non-SCC DFTB (tight binding) gives SiO2 (Pna21) a unit cell volume (Z = 4) of 167.2 Å³ and a volume per atom of 13.94 Å³. DFT (LDA) gives rock salt InN (Fm-3m) a volume of the conventional unit cell (Z = 4) of 99.49 Å³. MACE-MPA-0 (machine-learned potential) predicts that SiGe (P-3m1) has a cell volume V of 87.59 Å³ and a number of formula units Z of 2. DFT (r2SCAN) predicts that Co5PdNi6 (Cmmm) has a volume of the unit cell (Z = 2) of 264.6 Å³ and a volume per atom of 11.03 Å³. r²SCAN+U predicts that wurtzite MnO has a conventional cell volume (4 atoms) of 53.20 Å³. PET-OMat-S (machine-learned potential) gives BaPbV2Se6 (P-6m2) a volume of the conventional unit cell (10 atoms) of 247.7 Å³ and a volume per atom of 24.77 Å³. DFT (PBE) gives NaMnSe2 (I-42d) a volume of the unit cell (16 atoms) of 392.0 Å³. DFT (r2SCAN) gives La2MoO5 (P4/m) a unit cell volume of 973.4 Å³ and a number of atoms in the cell of 64. DFT (PBEsol) gives Ag2Cu3In (P-62m) a unit cell volume (Z = 1) of 88.86 Å³. hybrid DFT (HSE06) gives GdAu6Si2 (P4/mmm) a unit cell volume of 163.0 Å³ and a number of formula units Z of 1. DFT (PBEsol) predicts that LiScSe2 (P-3m1) has a unit cell volume (4 atoms) of 79.33 Å³ and a volume per atom of 19.83 Å³. r²SCAN+rVV10 gives CsGaSb3As (Pnma) a conventional cell volume of 785.3 Å³ and a number of atoms in the cell of 24.